Computed values

PBEsol gives Zn2SiO4 (R-3) a volume of the unit cell (hexagonal axes, Z = 18) of 1566 Å³.
r2SCAN gives EuMg(SO4)2 (P-3) a unit cell volume of 151.1 Å³ and a number of formula units Z of 1.
HSE06 predicts that LaCuO2 (Pmma) has a unit cell volume (8 atoms) of 129.4 Å³.
r2SCAN+rVV10 predicts that Pd3C2O2 (P-31m) has a unit-cell volume of 214.8 Å³, a number of atoms in the cell of 14 and a volume per atom of 15.34 Å³.
r2SCAN predicts that LuAuGe (Pnma) has a conventional cell volume of 233.2 Å³, a number of formula units Z of 4 and a volume per atom of 19.43 Å³.
r2SCAN predicts that LaLi3Al2 (P6/mmm) has a unit cell volume of 127.8 Å³ and a number of atoms in the cell of 6.
r2SCANh predicts that Ga36SbN35 (P3m1) has a unit cell volume (72 atoms) of 837.4 Å³.
r2SCAN predicts that GaAl2As3 (P3m1) has a volume of the conventional unit cell of 137.6 Å³ and a number of atoms in the cell of 6.